Computed values

[PET-MAD-S 1.6+D3(BJ) (machine-learned potential)] GaAl4Sb5 [Imm2]: unit cell volume (20 atoms) = 579.2 Å³, volume per atom = 28.96 Å³
[r2SCAN+D3(BJ)] MgSnCl6 [R-3, no. 148]: cell volume V (hexagonal axes, Z = 3) = 556.8 Å³, volume per atom = 23.20 Å³
[DFT-PBEsol] Mg32TeSe25S6 [P-6m2, no. 187]: unit cell volume = 1277 Å³, number of atoms in the cell = 64
[DFT-PBEsol] HfGeSi4N8 [I-4, no. 82]: unit cell volume = 299.7 Å³, number of formula units Z = 2
[r2SCAN+rVV10] AgAl3Te5 [P-4]: volume of the unit cell = 553.0 Å³, number of atoms in the cell = 18
[DFT-HSE06] NaLi2SbBr6 [R-3, no. 148]: unit-cell volume (hexagonal axes) = 879.1 Å³, number of atoms in the cell = 30
[DFT-r2SCAN] Nb2Mo4O17 [P-1, no. 2]: cell volume V = 642.2 Å³, number of atoms in the cell = 46
[DFT-r2SCAN] SnPbAuI7 [P1, no. 1]: unit cell volume (10 atoms) = 407.8 Å³
[DFT-r2SCAN] TaGe2 [Fddd, no. 70]: volume of the conventional unit cell = 389.0 Å³, number of formula units Z = 8, volume per atom = 16.21 Å³
[r2SCAN+rVV10] 6H-BN [P63mc]: unit-cell volume = 70.44 Å³, number of formula units Z = 6, volume per atom = 5.870 Å³
[optB88-vdW] rosiaite (PbSb2O6): unit cell volume = 139.0 Å³, number of atoms in the cell = 9
[optB86b-vdW] BiGa7P8Se32 [I222, no. 23]: unit cell volume (96 atoms) = 2674 Å³
[r2SCAN+U] Ni7UO2(BO4)2(BO3)2 [Pnnm, no. 58]: unit-cell volume = 534.8 Å³, number of atoms in the cell = 56, volume per atom = 9.550 Å³
[DFT-r2SCAN] Ruddlesden–Popper Sr3Ti2O7 [I4/mmm, no. 139]: volume of the conventional unit cell (24 atoms) = 309.6 Å³
[DFT-PBEsol] Ru3ZnSi2 [P4/mmm, no. 123]: conventional cell volume (6 atoms) = 75.76 Å³
[PET-MAD-S 1.6 (machine-learned potential)] Ga2AlAs2P [Imm2, no. 44]: volume of the unit cell (12 atoms) = 263.9 Å³, volume per atom = 21.99 Å³